Calculated properties

Formula	Space group	Case	Functional	Remark	Result	experiment
WTaS$_{3}$Te	#156	uniaxial [1$\bar{1}$00] strain of +3%	AM05	-	calculated energy band gap 0.00 eV	-
Sr6ZnOs2O12	C2/m	189Os Mössbauer spectrum	DFT (r2SCAN)	-	osmium isomer shift δ$_{IS}$ (rel. to Ir-189 source) -0.15 mm/s	-
MgSc2Ir	Fm-3m	(110) surface, 11.7 Å film	PBEsol+SOC	-	work function Φ 3.96 eV	-
MnTiBaAs$_{2}$O	#47	-	DFT (PBEsol)	-	N(E) within ~0.2 eV of E$_{F}$ 0.565 states/eV per atom; degree of spin polarisation around E$_{F}$ -1.80 %; shear modulus (VRH average) 43.42 GPa; Young's modulus (Voigt–Reuss–Hill average) 109.5 GPa; largest atomic spin magnetic moment 2.814 Bohr magnetons; VRH Poisson's ratio 0.261	-
ordered AlP$_{0.8}$As$_{0.2}$	#82	pressure: 1 GPa	hybrid DFT (HSE06)	-	calculated lowest direct band-gap energy E$_{dir}$ 2.656 eV	-
CdSrCs$_{2}$I$_{6}$	#14	-	r2SCAN+rVV10	-	D$_{calc}$ 4.74 g cm⁻³; signed distance to the hull of all other phases (positive above) 5 meV per atom; cohesive energy E$_{c}$ 2.89 eV atom⁻¹	-
AgYb	#221	-	DFT (r2SCAN)	-	shear modulus of elasticity 22.7 GPa; Young's modulus E 59.7 GPa; Poisson's ratio ν 0.31; D$_{calc}$ 9.86 g cm⁻³; bulk modulus under hydrostatic loading 53.4 GPa; universal anisotropy index A^U 0.56	density = 9.36 g/cm³ (high-temperature form, CsCl type, X-ray density, X-ray diffraction)
SrYbF5	C2/c	-	r2SCAN shifted to the HSE06 gap	-	real part of the refractive index at 589 nm with the electric field 41° off the a axis 1.46; RI at 589 nm (44° from the c axis) 1.47; index of refraction for b-polarized light (589 nm) 1.48	-
Li$_{2}$GeVO$_{5}$	#129	-	r2SCAN+U	-	energy above the convex hull 3 meV per atom; D$_{calc}$ 3.78 g cm⁻³	-
In/Ge(111)	-	-	DFT (r2SCAN)	-	γ$_{int}$ 0.305 J/m^2	-
Sn$_{2}$PdRhBa	#129	-	DFT (r2SCAN)	metallic, and in good metals electrons carry most of the heat	electronic thermal conductivity from the Wiedemann–Franz law at room temperature 29 W/(m·K); B/G ratio 2.57; longitudinal elastic wave velocity (v$_{l}$) 3.85 km s⁻¹; transverse wave speed c$_{T}$ 1.95 km s⁻¹; mean sound velocity v$_{m}$ 2.19 km s⁻¹; θ$_{D}$ 226 K; κ$_{ph}$,min 0.52 W/(m·K)	-
tetragonal CsHF$_{2}$	-	-	DFT (r2SCAN)	-	magnitude of the H quadrupole coupling constant 0.054 MHz; highest-frequency H NQR line 0.041 MHz; V$_{zz}$(F) 10.1 ×10²¹ V/m²; η of the EFG at F 0.05	-
Rb$_{2}$CO$_{3}$	#14	-	derived from HSE06, and from the study of self-trapping (r2SCAN+rVV10, with the carrier's self-interaction removed), with any spin-orbit correction	-	calculated E$_{g}$ (incl. any SOC shift) − STH level depth 3.85 eV	-
MgAg2SiS4	I-42m	at 1 GPa	r2SCAN+D3(BJ)	without LO-TO splitting	highest phonon wavenumber at q = 0 (without LO–TO splitting) 520 cm^-1	-
CsAsBrF$_{3}$	#2	-	DFT (r2SCAN)	-	CBM effective mass 4.80 m0	-
Sn$_{3}$MgSr	#119	-	DFT (r2SCAN)	-	stiffness coefficient c$_{11}$ 45.2 GPa; stiffness coefficient c$_{12}$ 30.2 GPa; stiffness coefficient c$_{13}$ 37.0 GPa; stiffness coefficient c$_{33}$ 66.4 GPa; stiffness coefficient c$_{44}$ 2.1 GPa; stiffness coefficient c$_{66}$ 7.4 GPa	-
NiBaO2	Cmcm, #63	p-type carriers	r2SCAN+U + SOC	-	S at carrier concentration 1e+18 cm⁻³ and T = 300 K 648 uV/K; S at carrier concentration 1e+19 cm⁻³ and T = 300 K 451 uV/K; S at carrier concentration 1e+20 cm⁻³ and T = 300 K 260 uV/K; S at carrier concentration 1e+21 cm⁻³ and T = 300 K 105 uV/K	-
PtRhSr$_{2}$N	#123	-	DFT (r2SCAN)	-	V$_{zz}$(N) -4.71 ×10²¹ V/m²; η of the EFG at N 0.00; magnitude of the N quadrupole coupling constant 2.33 MHz; highest-frequency N NQR line 1.75 MHz	-
Ni$_{4}$La$_{3}$Sb$_{4}$	#71	-	DFT (r2SCAN)	-	average volume per atom 22.4 Å3/atom	-
HgBeGe$_{2}$As$_{4}$	#40	-	DFT (r2SCAN)	-	energy relative to the I$\bar{4}$2m ordering 5.396 meV per atom	-
MnCuF$_{6}$	#2	-	r2SCAN+U	-	ΔH$_{f}$ -2.28 eV atom⁻¹	-
GaAl3As4	P-43m	Mg on Ga's site, in the growth that favours it most	r2SCAN with HSE06 band edges	-	defect formation energy of the 0 charge state for E$_{F}$ at the valence band edge 1.23 eV; defect formation energy of the -1 charge state for E$_{F}$ at the valence band edge 1.30 eV	-
Ba3In(BO3)3	R-3	-	DFT (r2SCAN)	-	stiffness coefficient c$_{15}$ 10.3 GPa	-
FeTi$_{6}$P$_{2}$	#189	-	DFT (r2SCAN)	-	Ti–Fe nearest-neighbor distance 2.38 Å; Ti–P nearest-neighbor distance 2.59 Å	-
SnNi$_{4}$Ag	#216	-	hybrid DFT (HSE06)	-	lowest Γ-point phonon frequency excluding acoustic modes (imaginary reported as negative) 82.50 cm^-1	-
skutterudite IrAs$_{3}$	-	interstitial hydrogen atom	r2SCAN with HSE06 band edges	-	number of unpaired electrons in the 0 charge state 1; number of unpaired electrons in the -1 charge state 0.00	-
ZnGaInO$_{4}$	#10	vacant indium site, ordered alloy phase	PBE0	the host may rearrange around v_In(0)	(-2/0) thermodynamic transition level above the valence band edge 1.76 eV	-
PdNiY$_{3}$	#10	-	DFT (r2SCAN)	-	largest atomic magnetic moment 0.06 Bohr magnetons; net magnetization 0.02 T; magnitude of the spin polarisation of the Fermi-level density of states 12 %; ferromagnetic stabilization energy relative to the lowest competing magnetic order 7 meV per magnetic atom	-
InAu$_{6}$Ba$_{2}$Ge	#12	-	DFT (r2SCAN)	-	D(E$_{F}$) with spin-orbit interaction 0.35 per eV per atom	-
TaN$_{2}$	#12	-	r2SCAN+rVV10	-	average volume per atom 11.5 Å3/atom	-
B$_{13}$C$_{2}$	#166	1s core orbital of carbon, reference: graphite, in space group 194	DFT (r2SCAN)	-	core-electron binding energy (CEBE) measured from the Fermi level 281.09 eV; shift in binding energy -3.31 eV; initial-state component of the XPS chemical shift -3.18 eV; final-state relaxation component of ΔBE -0.13 eV	-
VSrLiF$_{6}$	#163	-	r2SCAN+U	-	V–F nearest-neighbor distance 1.94 Å; Li–F nearest-neighbor distance 2.03 Å; Sr–F nearest-neighbor distance 2.43 Å	-